Calculated properties

1. BIr2PdSc (P4/mmm, #123): r²SCAN wavelength of the dip in reflectivity 450 nm, reflectivity at the bottom of the spectral dip 47 %
2. In2Pt2Zn (P-3m1, #164): r²SCAN wavelength of the dip in reflectivity 620 nm, reflectivity at the bottom of the spectral dip 39 %
3. Nb2Se6Ti (C2/m, #12): r²SCAN+rVV10 wavelength of the dip in reflectivity 480 nm, reflectivity at the bottom of the spectral dip 22 %
4. AgBa2Ga4Si3 (P-4m2, #115): r²SCAN wavelength of the dip in reflectivity 550 nm, reflectivity at the bottom of the spectral dip 55 %
5. Hf4GeAs3 (P-3m1): r²SCAN wavelength of the dip in reflectivity 410 nm, reflectivity at the bottom of the spectral dip 36 %
6. Al4Ca2PdZn3 (P-4m2, #115): r²SCAN wavelength of the dip in reflectivity 420 nm, reflectivity at the bottom of the spectral dip 49 %
7. La2Se3Sr (P-3m1, #164): r²SCAN+rVV10 wavelength of the dip in reflectivity 410 nm, reflectivity at the bottom of the spectral dip 11 %
8. BaCuNiSb2 (I-4m2, #119): r²SCAN wavelength of the dip in reflectivity 440 nm, reflectivity at the bottom of the spectral dip 35 %
9. AlGaZn2 (P4/mmm, #123): r²SCAN wavelength of the dip in reflectivity 720 nm, reflectivity at the bottom of the spectral dip 79 %
10. HfMoZr (I4mm, #107): r²SCAN wavelength of the dip in reflectivity 600 nm, reflectivity at the bottom of the spectral dip 47 %
11. F8In2Ta (P-1, #2): r²SCAN+rVV10 wavelength of the dip in reflectivity 720 nm, reflectivity at the bottom of the spectral dip 4 %
12. AgTaZr (P4/nmm, #129): r²SCAN wavelength of the dip in reflectivity 630 nm, reflectivity at the bottom of the spectral dip 53 %
13. SrPd4BiAs2 (P4/mmm): r²SCAN wavelength of the dip in reflectivity 550 nm, reflectivity at the bottom of the spectral dip 40 %
14. CuRh2Sc4 (R-3m, #166): r²SCAN wavelength of the dip in reflectivity 440 nm, reflectivity at the bottom of the spectral dip 36 %
15. Mg6Ir2Zn (P42/mnm): r²SCAN wavelength of the dip in reflectivity 410 nm, reflectivity at the bottom of the spectral dip 50 %
16. C4HfNb2Sc (R3m, #160): r²SCAN wavelength of the dip in reflectivity 440 nm, reflectivity at the bottom of the spectral dip 38 %